Simulation summary

monoclinic C26H16O2 (P2_1/c, monoclinic) / HSE06+D3 / volume of the conventional unit cell (Z = 2): 869.9 Å³ / volume per atom: 9.886 Å³
orthorhombic CoCu3 (Cmme, orthorhombic) / EAM (force field) / volume of the unit cell: 193.4 Å³ / number of formula units Z: 4
orthorhombic MoAsP (Pmn2_1, orthorhombic) / PET-OMAD-S (machine-learned potential) / conventional cell volume (6 atoms): 102.4 Å³ / volume per atom: 17.07 Å³
monoclinic ordered Cs0.4Li0.6Br (C2/m, monoclinic) / HSE06 / volume of the conventional unit cell: 638.0 Å³ / number of atoms in the cell: 20
rhombohedral EuIF (R-3m, rhombohedral) / r²SCAN+rVV10 / cell volume (hexagonal axes): 509.0 Å³ / number of formula units Z: 6 / volume per atom: 28.28 Å³
monoclinic LaNiInRuO6 (P2/c, monoclinic) / r²SCAN+U / cell volume V: 470.4 Å³ / number of atoms in the cell: 40
hexagonal ZrC (P6/mmm, hexagonal) / TM / cell volume V (Z = 3): 80.68 Å³ / volume per atom: 13.45 Å³
tetragonal AuBiZr2O6 (P4/mmm, tetragonal) / SevenNet-0 (machine-learned potential) / volume of the conventional unit cell: 142.7 Å³ / number of formula units Z: 1
triclinic AlPOS3 (P1, triclinic) / B3PW91 / unit-cell volume: 129.4 Å³ / number of formula units Z: 1 / volume per atom: 21.57 Å³
rhombohedral ordered Mg0.2Cd0.8S0.4Se0.6 (R3m, rhombohedral) / PET-MAD-S 1.6+D3(BJ) (machine-learned potential) / cell volume V (hexagonal axes): 792.2 Å³ / number of atoms in the cell: 30
Ruddlesden-Popper Ba2SnO4 (I4/mmm) / HSE06 / volume of the unit cell (Z = 2): 228.8 Å³
trigonal EuAl2Ge2 (P-3m1, trigonal) / PET-OMat-S (machine-learned potential) / unit cell volume (Z = 1): 111.9 Å³